Q: What does r2SCAN+rVV10 give for Ba2Ge4Te3Se7 (F-43m)?
A: The total spin moment is 0.00 μB per formula unit.

Task: estimate the HSE06 hybrid DFT result for B3 CaO.
Answer: total magnetic moment 0.00 μB/formula unit

Task: estimate the r2SCAN meta-GGA result for SrMgPd (Pnma).
Answer: magnetic moment 0.00 μB per formula unit

Q: What does DFT-LDA give for NdPt2Si2 (I4/mmm) (remark: another spin order may be lower)?
A: The net moment is 3.39 μB per formula unit.

Task: estimate the r2SCAN+rVV10 result for Ra2Hg2Pb (Immm).
Answer: net magnetic moment per formula unit 0.00 μB

Q: What does r2SCAN meta-GGA give for PbPt2GaAl3O11 (P63mc)?
A: The total spin moment per formula unit is 0.00 μB.

Q: What does mTASK give for FeNi9Cu2 (P4/mmm)?
A: The net moment is 9.43 μB per formula unit.

Q: What does DFT (PBEsol) give for Ga4Si (I4/m)?
A: The magnetic moment is 0.00 μB/formula unit.

Task: estimate the RPBE result for Cs2AuMnCl6 (P-3m1) (remark: another spin order may be lower).
Answer: total magnetic moment 3.92 μB per formula unit

Task: estimate the r2SCAN meta-GGA result for InAlGeO5 (Pbam).
Answer: total spin moment 0.00 μB/formula unit

Q: What does rVV10 give for cubic Laves phase LaPt2?
A: The magnetic moment is 0.00 μB per formula unit.

Q: What does r2SCAN meta-GGA give for stannite Cu2HgSnS4?
A: The total spin moment is 0.00 μB per formula unit.

Q: What does r2SCAN meta-GGA give for EuHfS3 (Pnma)?
A: The total magnetic moment per formula unit is 0.00 μB.

Task: estimate the r2SCAN meta-GGA result for Ca2SiO4 (Fddd).
Answer: net moment 0.00 μB/formula unit

Task: estimate the r2SCAN meta-GGA result for NaLa2TaO6 (P21/c).
Answer: net moment per formula unit 0.00 μB

Q: What does r2SCAN meta-GGA give for Fe3CoNi (Cmcm) (remark: another spin order may be lower)?
A: The magnetic moment is 10.84 μB/formula unit.